DFT results

We ran r2SCAN meta-GGA on PtGeO3 (P21/c) and found that its unit-cell volume is 836.8 Å³ and its number of atoms in the cell is 80.

When MoSe3TeW (No. 156) is calculated with vdW-DF2, the unit-cell volume is 149.4 Å³ and the number of formula units Z is 1.

When enargite-type copper thiophosphate is calculated with HSE06 hybrid DFT, the unit-cell volume is 281.6 Å³, the number of formula units Z is 2 and the volume per atom is 17.60 Å³.

When Pb8Sb4OH2 (I4/mmm) is calculated with MACE-MPA-0 (machine-learned potential), the unit-cell volume is 809.9 Å³, the number of atoms in the cell is 30 and the volume per atom is 27.00 Å³.

When CdRaSiTe4 (No. 82) is calculated with HSE06+D3, the unit-cell volume is 486.9 Å³ and the number of atoms in the cell is 14.

When BaBeTiO4 (barium beryllium titanium oxide) (No. 173) is calculated with r2SCAN meta-GGA, the unit-cell volume (Z = 2) is 202.3 Å³ and the volume per atom is 14.45 Å³.

When tin (Sn) (No. 206) is calculated with GFN1-xTB (tight binding), the unit-cell volume is 479.8 Å³ and the number of atoms in the cell is 16.

When Ba5F8Sb2Te4 (No. 42) is calculated with rev-vdW-DF2, the unit-cell volume (76 atoms) is 1952 Å³ and the volume per atom is 25.68 Å³.

When gold (Au) (No. 229) is calculated with EAM (force field), the unit-cell volume is 34.51 Å³ and the number of atoms in the cell is 2.

We ran r2SCAN+D3(BJ) on BrClO2Tl2 (No. 25) and found that its unit-cell volume (6 atoms) is 132.6 Å³ and its volume per atom is 22.11 Å³.

We ran HSE06 hybrid DFT on intermetallic HfZr2 (No. 191) and found that its unit-cell volume (3 atoms) is 68.17 Å³ and its volume per atom is 22.72 Å³.

When Sc2SiTe (No. 166) is calculated with OFR2, the unit-cell volume (hexagonal axes, 12 atoms) is 271.4 Å³.

When CsYHgSe3 (Cmcm) is calculated with r2SCANh, the unit-cell volume is 764.4 Å³ and the number of formula units Z is 4.

We ran PET-OMat-S (machine-learned potential) on RuZrVN2 (ruthenium zirconium vanadium nitride) (No. 160) and found that its unit-cell volume (hexagonal axes) is 177.4 Å³ and its number of formula units Z is 3.

We ran r2SCAN meta-GGA on Sr6SnO8 (strontium tin oxide) (No. 225) and found that its unit-cell volume is 1041 Å³ and its number of atoms in the cell is 60.

When SiTe3Ti (No. 2) is calculated with r2SCAN meta-GGA, the unit-cell volume (Z = 2) is 301.3 Å³ and the volume per atom is 30.13 Å³.